Computed values

compound	space group	theory	result
CdMg₃Te₄	Pmm2, no. 25	PET-OMat-S (machine-learned potential)	volume of the unit cell 279.9 Å³; number of formula units Z 1
Sn₂Si₃Ge₄C	P3m1, no. 156	GFN1-xTB (tight binding)	conventional cell volume (10 atoms) 222.7 Å³
CsK2TeH	P4/mmm	DFT (LDA)	unit cell volume 155.8 Å³; number of atoms in the cell 5
Cu2CmBS4	P3121	DFT-r2SCAN	unit cell volume 413.0 Å³; number of atoms in the cell 24
NaCaAs	F4̄3m, no. 216	PBEsol+D3	cell volume V (Z = 4) 319.5 Å³
LiScTe₂	P3m1, no. 156	PET-OMat-S (machine-learned potential)	cell volume V (4 atoms) 115.1 Å³
ZrZnSn2	P4/mmm	OFR2	cell volume V 82.73 Å³; number of atoms in the cell 4; volume per atom 20.68 Å³
Zr₄IrGa	I422, no. 97	DFT-r2SCAN	cell volume V (12 atoms) 240.6 Å³
Nb₂Cr₃Mo	R3̄m, no. 166	SevenNet-0 (machine-learned potential)	cell volume V (hexagonal axes) 266.3 Å³; number of formula units Z 3
ruthenium monoaluminide	P2₁3, no. 198	DFT-HSE06	conventional cell volume (8 atoms) 109.3 Å³; volume per atom 13.66 Å³
disodium peroxide	P6̄2m, no. 189	MACE-MPA-0+D3(BJ) (machine-learned potential)	unit cell volume (12 atoms) 152.9 Å³
Hf₂GeSiO₈	I4̄, no. 82	MACE-MPA-0+D3(BJ) (machine-learned potential)	unit-cell volume 242.3 Å³; number of formula units Z 2